Simulation summary

Cs2UO4 in Cmmm / DFT-PBEsol / unit cell volume: 366.1 Å³ / number of formula units Z: 2